r2SCAN shifted to the HSE06 gap gives KMoO2F3 (space group #74) an index of refraction for a-polarized light (589 nm) of 1.85, a n (E ∥ b, λ = 589 nm) of 1.58 and a n (E ∥ c, λ = 589 nm) of 1.70.